| Compound | Space group | System | Functional | Remark | Result |
|---|---|---|---|---|---|
| LiMnIn2Br5 | Cmc2_1 | - | r²SCAN+U+rVV10 | - | formation energy per atom -1.1 eV atom⁻¹ |
| aluminum magnesium oxynitride glass (Mg/(Al+Mg) = 0.32, N/(N+O) = 0.17) | - | - | r²SCAN+rVV10 | a learned potential made the glass; this method failed its lab check; its conductivities tend to be low | Allen–Feldman thermal conductivity κ_AF at T = 600 K 1.77 W/m·K |
| AgAl(SeO4)2 | C2/m | - | r²SCAN | - | Raman shift Δν̃ of the most intense peak 903 cm⁻¹; area % of the strongest Raman peak 36; Raman scattering efficiency of the most intense mode 400 ×10⁻⁹ per cm per sr; Raman efficiency summed over all modes 1100 ×10⁻⁹ per cm per sr; isotropic average of the electronic dielectric tensor 3.09 |
| IrPtCuGa | F-43m | - | optB88-vdW | - | computed VBM–CBM gap 0.0 eV |
| Y11Al2Ge8 | I4/mmm | - | r²SCAN | - | Y 4d electron count per atom (filled states) 2.0; occupied Y 4d band center relative to the Fermi level -2.20 eV; Al 3p electron count per atom (filled states) 2.2; occupied Al 3p band center relative to the Fermi level -2.45 eV; Ge 4s electron count per atom (filled states) 1.4; occupied Ge 4s band center relative to the Fermi level -8.41 eV |
| NaAlP2S6 | Fdd2 | at 300 K | r²SCAN | - | median heat-carrier MFP 28 nm; median v_g of heat-carrying phonons 2.5 km s⁻¹; κ-weighted median phonon relaxation time 9.5 ps |
| ordered Sn0.5Si0.5S2 | I-4 | - | PET-OMat-S (machine-learned potential) | - | elastic constant C44 16.90 GPa; ν_VRH 0.222; longitudinal wave velocity of the polycrystalline aggregate 3.274 km s⁻¹; transverse wave speed c_T in a polycrystalline solid 1.958 km s⁻¹; Θ_D (elastic) 215.2 K |
| CsLiNpO3 | Cmcm | - | r²SCAN shifted to the HSE06 gap | - | long-wavelength limit of the optical refractive index n_∞ 1.93; ε_∞ 3.74; index of refraction at 589 nm 2.02; optical anisotropy Δn in the long-wavelength limit 0.284; birefringence at 589 nm 0.405; Abbe number V_d 10 |